{"compound": "ZrAu₂Te₃", "space_group": "C2/m, #12", "method": "r2SCAN+rVV10", "conduction-band density-of-states effective mass [mₑ]": 2.3, "conduction band effective density of states Nc at room temperature [cm^-3]": 8.6e+19, "CB1–CB2 separation [eV]": 0.32, "effective mass (holes) [mₑ]": 0.49, "density-of-states mass md* for holes [mₑ]": 1.0, "valence-band effective DOS at room temperature [cm^-3]": 2.7e+19}
{"compound": "Ga₄IrFeY₂", "space_group": "Amm2, #38", "method": "r²SCAN", "cell volume per atom [Å3/atom]": 18.0}
{"compound": "L21 InAu₂Tm", "method": "r²SCAN", "imaginary part of the dielectric constant due to interband transitions at 0.5 eV": 16, "imaginary part of the dielectric constant due to interband transitions at 0.75 eV": 45, "imaginary part of the dielectric constant due to interband transitions at 1 eV": 47, "imaginary part of the dielectric constant due to interband transitions at 1.25 eV": 39, "imaginary part of the dielectric constant due to interband transitions at 1.5 eV": 34, "imaginary part of the dielectric constant due to interband transitions at 2 eV": 10}
{"compound": "PaIn₃Pb₂Se₆", "space_group": "C2/m, #12", "method": "r2SCAN+rVV10", "6d-projected electron count per Pa site in the occupied bands": 2.8, "5f-projected electron count per Pa site in the occupied bands": 1.6, "occupied Pa 5f band center relative to the valence band maximum [eV]": -1.41, "4p-projected electron count per Se site in the occupied bands": 4.4, "occupied Se 4p band center relative to the valence band maximum [eV]": -2.61}